Calculated properties

When MgNiSnO(PO4)2 (space group Pnma, orthorhombic) is calculated with r2SCAN+U shifted to the HSE06 gap, the onset of direct absorption at 1 per μm is 5.86 eV, the computed onset above band gap is 1.24 eV, the onset of direct absorption at 10 per μm is 6.40 eV, the direct absorption at 589 nm is 0.00 per μm and the efficiency of an ideal solar cell 0.5 μm thick by direct absorption is 0.0 %.
When C9H9ClN2O2 (space group P-1, triclinic) is calculated with r2SCAN+rVV10 shifted to the HSE06 gap, the onset of direct absorption at 1 per μm is 3.47 eV, the computed onset above band gap is 0.09 eV, the onset of direct absorption at 10 per μm is 3.47 eV, the direct absorption at 589 nm is 0.00 per μm and the efficiency of an ideal solar cell 0.5 μm thick by direct absorption is 1.4 %.
We ran r2SCAN+U+rVV10 shifted to the HSE06 gap on TlMnPuBr6 (space group P-31c, trigonal) and found that its onset of direct absorption at 1 per μm is 4.67 eV, its computed onset above band gap is 1.58 eV, its onset of direct absorption at 10 per μm is 5.53 eV, its direct absorption at 589 nm is 0.00 per μm and its efficiency of an ideal solar cell 0.5 μm thick by direct absorption is 0.7 %.
When CuTi2O2(PO4)2 (space group P21/c) is calculated with r2SCAN shifted to the HSE06 gap, the onset of direct absorption at 1 per μm is 4.12 eV, the computed onset above band gap is 0.09 eV, the onset of direct absorption at 10 per μm is 5.43 eV, the direct absorption at 589 nm is 0.00 per μm and the efficiency of an ideal solar cell 0.5 μm thick by direct absorption is 0.0 %.
When NaGaO2 (space group R-3m, rhombohedral) is calculated with r2SCAN shifted to the HSE06 gap, the onset of direct absorption at 1 per μm is 5.34 eV, the computed onset above band gap is 0.30 eV, the onset of direct absorption at 10 per μm is 5.78 eV, the direct absorption at 589 nm is 0.00 per μm and the efficiency of an ideal solar cell 0.5 μm thick by direct absorption is 0.0 %.
When BaLuCuFeO5 (space group P4mm, tetragonal) is calculated with r2SCAN+U shifted to the HSE06 gap, the onset of direct absorption at 1 per μm is 3.42 eV, the computed onset above band gap is 0.68 eV, the onset of direct absorption at 10 per μm is 3.42 eV, the direct absorption at 589 nm is 0.00 per μm and the efficiency of an ideal solar cell 0.5 μm thick by direct absorption is 1.2 %.
When MnSnF6 (space group P312, trigonal) is calculated with r2SCAN+U shifted to the HSE06 gap, the onset of direct absorption at 1 per μm is 4.75 eV, the computed onset above band gap is 0.54 eV, the onset of direct absorption at 10 per μm is 5.66 eV, the direct absorption at 589 nm is 0.00 per μm and the efficiency of an ideal solar cell 0.5 μm thick by direct absorption is 0.0 %.
When ZnIn2CrCl6 (space group Cm, monoclinic) is calculated with r2SCAN+U+rVV10 shifted to the HSE06 gap, the onset of direct absorption at 1 per μm is 4.06 eV, the computed onset above band gap is 0.78 eV, the onset of direct absorption at 10 per μm is 5.12 eV, the direct absorption at 589 nm is 0.00 per μm and the efficiency of an ideal solar cell 0.5 μm thick by direct absorption is 0.6 %.
We ran r2SCAN+rVV10 shifted to the HSE06 gap on Tl3TeCl7 (space group Cm, monoclinic) and found that its onset of direct absorption at 1 per μm is 3.09 eV, its computed onset above band gap is 0.13 eV, its onset of direct absorption at 10 per μm is 3.19 eV, its direct absorption at 589 nm is 0.00 per μm and its efficiency of an ideal solar cell 0.5 μm thick by direct absorption is 3.5 %.
We ran r2SCAN shifted to the HSE06 gap on CsCdScF6 (space group Imma, orthorhombic) and found that its onset of direct absorption at 1 per μm is 7.68 eV, its computed onset above band gap is 1.05 eV, its onset of direct absorption at 10 per μm is 8.05 eV, its direct absorption at 589 nm is 0.00 per μm and its efficiency of an ideal solar cell 0.5 μm thick by direct absorption is 0.0 %.
We ran r2SCAN+rVV10 shifted to the HSE06 gap on TlNpSnBr6 (space group P-31c, trigonal) and found that its onset of direct absorption at 1 per μm is 4.13 eV, its computed onset above band gap is 0.79 eV, its onset of direct absorption at 10 per μm is 4.48 eV, its direct absorption at 589 nm is 0.00 per μm and its efficiency of an ideal solar cell 0.5 μm thick by direct absorption is 0.4 %.
When TlGeAsO4 (space group P21/m, monoclinic) is calculated with r2SCAN+rVV10 shifted to the HSE06 gap, the onset of direct absorption at 1 per μm is 4.20 eV, the computed onset above band gap is 0.04 eV, the onset of direct absorption at 10 per μm is 4.72 eV, the direct absorption at 589 nm is 0.00 per μm and the efficiency of an ideal solar cell 0.5 μm thick by direct absorption is 0.0 %.